Crystal	Space group	Case	Method	Result
P-3m1 HfS2(0001) on I-42d CuInTe2(001)	-	-	r2SCAN+rVV10 with HSE06 band edges	barrier height for holes going from HfS<sub>2</sub> to CuInTe<sub>2</sub> -1.07 eV; barrier height for electrons going from CuInTe<sub>2</sub> to HfS<sub>2</sub> -0.0513 eV
Sc<sub>6</sub>MoO<sub>12</sub>	R-3	holes	HSE06+SOC	maximum power factor divided by relaxation time at 300 K 16 ×10¹⁰ W/(m K² s); maximum power factor divided by relaxation time at 600 K 25 ×10¹⁰ W/(m K² s); maximum power factor divided by relaxation time at 900 K 29 ×10¹⁰ W/(m K² s)
CePu<sub>2</sub>O<sub>6</sub>	P-3m1	-	r2SCAN shifted to the HSE06 gap	RI at 589 nm (polarization ⊥ c) 2.63; refractive index along the c axis at 589 nm 2.61
ordered Mg<sub>0.125</sub>Cd<sub>0.75</sub>Zn<sub>0.125</sub>Se	P-42m	neutral vacant Cd site (VCd) (site 2 of 3), 32 atoms per supercell, pure elements as reference	r2SCAN+D4	E<sub>f</sub> 3.93 eV